{"compound": "Mg3NP", "space_group": "P4/mbm", "method": "r²SCAN", "electron Fröhlich coupling constant": 0.996, "polaron binding energy E_pol (electron) [meV]": 49, "electron polaron mass [m₀]": 0.38, "hole Fröhlich coupling constant": 1.16, "polaron binding energy Ep (holes) [meV]": 58, "hole effective mass including the polaron correction [m₀]": 0.65}
{"compound": "Pd4Sb", "space_group": "I4/m", "system": "(110) surface, ending in Sb over Pd", "method": "r²SCAN", "WF [eV]": 4.7}
{"compound": "CaCuLa", "space_group": "I4mm", "method": "r2SCAN+rVV10", "unscreened free-carrier plasma energy ħω_p [eV]": 3.36, "lowest bare plasma energy over all polarisations [eV]": 2.99, "energy of the lowest plasmon mode [eV]": 10.64, "Q_LSP (−ε′/ε″) at 633 nm": 0.54, "solar-weighted absorptance of an optically thick sample [%]": 39, "visible light transmittance of a 10 nm film [%]": 35}
{"compound": "ordered ZrSe0.5S1.5", "space_group": "C2/m", "system": "Ni at the Zr position, crystallographic site 4i, (x, y, z) = (0.25, 0, 0.12)", "method": "r2SCAN+rVV10 with HSE06 band edges", "remark": "further charges may be stable", "number of unpaired electrons in the 0 charge state": 0.00, "number of unpaired electrons in the -1 charge state": 1, "number of unpaired electrons in the -2 charge state": 2}
{"compound": "alpha-BaCu2Se2", "system": "Br at the Se position, 4c position, (x, y, z) = (0.34, 0.25, 0.46), growth chemical potentials minimizing the defect's E_form", "method": "r2SCAN with HSE06 band edges", "remark": "further charges may be stable", "E_f(q = +1, EF = E_VBM) [eV]": 0.94, "E_f(q = 0, EF = E_VBM) [eV]": 2.62}
{"compound": "double perovskite Ba2O6SbSm", "method": "r²SCAN", "shear modulus of elasticity [GPa]": 77.3, "modulus of elasticity in tension [GPa]": 196, "negative ratio of transverse to axial strain": 0.27, "mass density [g/cm³]": 6.86, "bulk modulus [GPa]": 141, "A^U": 0.36, "experiment": "density 6.901 g/cm³"}
{"compound": "cubic cadmium telluride (100)/cubic indium antimonide (100) stack, lattice match 2", "method": "r2SCAN+rVV10", "valence band offset (CdTe relative to InSb) [eV]": -0.39, "experiment": "the interface of InSb with CdTe: valence band offset 0.87 eV (InSb's edge is the higher)"}
{"compound": "SrNiTeO6", "space_group": "P312", "method": "r2SCAN+U", "remark": "without LO-TO splitting", "highest Γ-point phonon frequency [cm^-1]": 704}
{"compound": "MnSb2Sc", "space_group": "P4/nmm", "method": "r²SCAN", "formation energy per atom [eV per atom]": -0.6}
{"compound": "GdO28SbSn2V8", "space_group": "P-1", "method": "a learned potential, harmonic, on a structure that the potential relaxed and DFT didn't", "lowest Γ-point optical phonon frequency from a machine-learned potential (negative if imaginary) [cm^-1]": -23, "highest Γ-point phonon frequency without LO-TO splitting (machine-learning potential) [cm^-1]": 1073, "minimum phonon frequency over cell-doubling q-points with a machine-learned interatomic potential (negative values denote imaginary frequencies) [cm^-1]": -57, "imaginary soft-mode frequency from an ML potential (most negative value, 0 if none) [cm^-1]": -57, "MLIP maximum phonon frequency [cm^-1]": 1076}
{"compound": "Cd2HgMgS4", "space_group": "I-42m", "system": "(001) in-plane biaxial strain of +1%", "method": "GGA-PBEsol", "remark": "doubtful", "relative permittivity εr (electronic contribution, averaged over directions)": 6.316, "n_avg (long-wavelength limit, mean over directions)": 2.513}
{"compound": "AsNaO9W2", "space_group": "P2_12_12_1", "system": "H at an interstitial site", "method": "HSE", "remark": "further charges may be stable", "(+/0) thermodynamic transition level above the valence band edge [eV]": 3.20, "(+/0) thermodynamic transition level below the conduction band edge [eV]": 0.02}